| formula | symmetry | theory | result |
|---|---|---|---|
| LaI2F | P63/mmc | r2SCAN+rVV10 | calculated layer band gap 3.09 eV; calculated layer band gap with spin-orbit coupling 2.77 eV |
| MnPd6Ag | P4/mmm | r²SCAN | field gradient Vzz (Mn) -0.46 ×10²¹ V/m²; field gradient's asymmetry (Mn) 0.00; quadrupole coupling size (Mn) 3.69 MHz; highest NQR line (Mn) 1.11 MHz; field gradient Vzz (Ag) 0.57 ×10²¹ V/m²; field gradient's asymmetry (Ag) 0.00 |